We ran r2SCAN+rVV10 with HSE06 band edges on I-site Se (SeI) in PtI3 [C2/c] (8f (0.14, 0.1, 0.12)) and found that its transition level ε(0/−) measured from the VBM is 0.72 eV and its transition level ε(0/−) measured down from the CBM is 0.28 eV.

When KV2SbO8 [C2/m] is calculated with r2SCAN shifted to the HSE06 gap, the lowest photon energy with direct absorption coefficient α_dir ≥ 1 μm⁻¹ is 4.65 eV, the calculated absorption onset energy minus bandgap is 0.30 eV, the lowest photon energy with direct absorption coefficient α_dir ≥ 10 μm⁻¹ is 5.10 eV, the direct-transition absorption coefficient α(589 nm) is 0.00 per μm and the ideal PCE at 0.5 μm absorber thickness (direct transitions only) is 0.0 %.